DFT results

orthorhombic SiOS (Cmc2_1) by r2SCAN+D4 -> unit cell volume (12 atoms) 219.5 Å³, volume per atom 18.29 Å³
tetragonal TiGeO4 (I-4m2) by LDA -> unit cell volume (12 atoms) 128.7 Å³
cubic cadmium tin telluride Cd3SnTe4 (Pm-3m) by rSCAN -> unit cell volume (8 atoms) 232.4 Å³, volume per atom 29.05 Å³
rhombohedral C5N4 (R3c) by r2SCAN+D4 -> unit cell volume (hexagonal axes, 54 atoms) 751.7 Å³, volume per atom 13.92 Å³
hexagonal NaBrF2 (P6_3/mmc) by r²SCAN -> unit cell volume (Z = 2) 144.8 Å³
cubic BAs by LDA -> unit cell volume 106.4 Å³, number of atoms in the cell 8
triclinic KAc(SO4)2 (P-1) by r²SCAN -> unit cell volume 334.3 Å³, number of formula units Z 2
monoclinic SrPt2In2 intermetallic (C2/m) by PBEsol -> unit cell volume (10 atoms) 233.7 Å³, volume per atom 23.37 Å³